Calculated properties

Task: estimate the r²SCAN+U result for triclinic MgMn2(PO4)2F2 [P1, no. 1].
Answer: m*h (24° off [111]) 1.9 m0, m*h (6° off [1−11]) 4.4 m0 and hole effective mass mh* at 16° from [100] 14 m0

Task: estimate the r²SCAN+rVV10 result for K3Pm3US8 [R-3m].
Answer: effective hole mass parallel to the ab plane 13 m0

Q: What does r2SCAN meta-GGA give for monoclinic KAl(SO4)2 [C2/m, no. 12]?
A: The b-axis hole mass mh,b is 1.4 m0, the m*h (11° off [10−1]) is 3.8 m0 and the m*h (10° off [101]) is 32 m0.

Q: What does r²SCAN+rVV10 give for tetragonal SiSe2 [I4/mcm, no. 140]?
A: The effective hole mass parallel to the ab plane is 1.7 m0 and the mh* (∥ c) is 1.3 m0.

Q: What does r²SCAN+rVV10 give for tetragonal LaTe2O5Br [I4/mmm, no. 139]?
A: The effective hole mass parallel to the ab plane is 1.2 m0 and the mh* (∥ c) is 6.5 m0.

Q: What does r²SCAN+rVV10 give for Cu2Ge3Te4 [C2/m]?
A: The b-axis hole mass mh,b is 0.12 m0, the hole effective mass at 4 degrees from the direction perpendicular to the bc plane is 0.27 m0 and the hole band mass in a direction inclined at 4° to [001] is 0.47 m0.

Q: What does r²SCAN+rVV10 give for tetragonal (PCl4)(ICl2) [P-42_1m, no. 113]?
A: The effective hole mass parallel to the ab plane is 18 m0 and the mh* (∥ c) is 12 m0.

Q: What does r2SCAN meta-GGA give for Cu2HgCl4 [P-42m]?
A: The effective hole mass parallel to the ab plane is 2.2 m0 and the mh* (∥ c) is 6.8 m0.